{"compound": "cubic spinel zinc aluminum sulfide", "system": "T = 300 K", "method": "r2SCAN", "phonon frequency below which 50% of the heat is carried for a grain size of 100 nm [1/cm]": 87, "phonon frequency below which 90% of the heat is carried for a grain size of 100 nm [1/cm]": 236}
{"compound": "Fe2WO6", "space_group": "Pbcn", "system": "T = 300 K", "method": "r2SCAN+U", "phonon frequency below which 50% of the heat is carried for a grain size of 100 nm [1/cm]": 78, "phonon frequency below which 90% of the heat is carried for a grain size of 100 nm [1/cm]": 248}
{"compound": "BaCo3(P2O7)2", "space_group": "P21/c", "system": "T = 300 K", "method": "r2SCAN+U", "phonon frequency below which 50% of the heat is carried for a grain size of 100 nm [1/cm]": 58, "phonon frequency below which 90% of the heat is carried for a grain size of 100 nm [1/cm]": 204}
{"compound": "Ba3Si4P6", "space_group": "P21/m", "system": "T = 300 K", "method": "r2SCAN", "phonon frequency below which 50% of the heat is carried for a grain size of 100 nm [1/cm]": 71, "phonon frequency below which 90% of the heat is carried for a grain size of 100 nm [1/cm]": 402}
{"compound": "Ba2Mn2OSe2F2", "space_group": "I4/mmm", "system": "at 300 K", "method": "r2SCAN", "phonon frequency below which 50% of the heat is carried for a grain size of 100 nm [1/cm]": 68, "phonon frequency below which 90% of the heat is carried for a grain size of 100 nm [1/cm]": 219}
{"compound": "kesterite AZTS", "system": "T = 300 K", "method": "r2SCAN", "phonon frequency below which 50% of the heat is carried for a grain size of 100 nm [1/cm]": 35, "phonon frequency below which 90% of the heat is carried for a grain size of 100 nm [1/cm]": 101}
{"compound": "inverse spinel NFO", "space_group": "Imma", "system": "T = 600 K", "method": "r2SCAN+U", "phonon frequency below which 50% of the heat is carried for a grain size of 100 nm [1/cm]": 102, "phonon frequency below which 90% of the heat is carried for a grain size of 100 nm [1/cm]": 265}
{"compound": "Ba2MnO4", "space_group": "I4/mmm", "system": "T = 600 K", "method": "r2SCAN+U", "phonon frequency below which 50% of the heat is carried for a grain size of 100 nm [1/cm]": 83, "phonon frequency below which 90% of the heat is carried for a grain size of 100 nm [1/cm]": 341}